Simulation summary

formula & symmetry & method & result \\
\hline
Zr6GeSb & Pm-3 & MACE-MPA-0 (machine-learned potential) & unit cell volume 166.3 Å³; number of formula units Z 1; volume per atom 20.78 Å³ \\
Mn3Cu & P4/nmm & DFT-r2SCAN & unit cell volume 109.9 Å³; number of atoms in the cell 8 \\
PdNiTi4 & P4/mmm & r2SCAN+rVV10 & conventional cell volume (6 atoms) 90.33 Å³ \\
Nb4C2SeSTe2 & Cm & HSE06+D3(BJ) & cell volume 333.9 Å³; number of atoms in the cell 20 \\